Co2Cu2NiPt3 in P-1 by PBEsol+DMFT -> linear specific heat coefficient γ 162.64 mJ/(mol K²)
Ni2RuPt in P4/mmm by r²SCAN -> distance to the convex hull 105 meV per atom, cohesive energy 5.29 eV per atom, total DOS at the Fermi energy 0.77 per eV per atom, band-structure Sommerfeld coefficient γ_band 7.32 mJ/(mol K²), crystallographic density Dx 13.76 g/cm³, energy of formation including the spin-orbit interaction 0.029 eV per atom